Simulation summary

We ran DFT (PBEsol) on TaV$_{2}$C in P4/nmm, #129 and found that its unit-cell volume (8 atoms) is 98.16 Å³.
We ran DFT (PBEsol) on ScInSe2 in R-3m and found that its unit cell volume (hexagonal axes) is 291.3 Å³ and its number of formula units Z is 3.
When SbO$_{2}$ in Pmmn, #59 is calculated with DFT (PBE), the volume of the conventional unit cell (12 atoms) is 203.5 Å³ and the volume per atom is 16.96 Å³.
We ran DFT (r2SCAN) on SrTiN2O8 in C2/c and found that its cell volume is 552.6 Å³, its number of atoms in the cell is 48 and its volume per atom is 11.51 Å³.